Compound; Symmetry; Functional; Nv*K* (electrons, HSE06); me* (HSE06, lightest direction) [mₑ]; HSE06 electron effective mass along the heaviest direction [mₑ]; Smallest HSE06 direct gap between the first and second conduction bands near the band edge [eV]; Assured Nv*K* for electrons (HSE06); Assured electron DOS mass mde calculated with the HSE06 hybrid functional [mₑ]
tetragonal ZnIn2SnP4; I-4; HSE; 0.9; 0.10; 0.11; 0.65; 0.9; 0.10
Sr2In2SnS7; P21/m; HSE; 2; 0.47; 19.98; 0.00; 2; 1.37
tetragonal Sr3Ga2O6; I4/mmm; HSE; 1.1; 0.32; 0.92; 1.54; 1.1; 0.43